{"compound": "PdAu3", "space_group": "I4/mmm", "method": "EAM (force field)", "volume of the unit cell (Z = 2) [Å³]": 131.2, "volume per atom [Å³]": 16.40}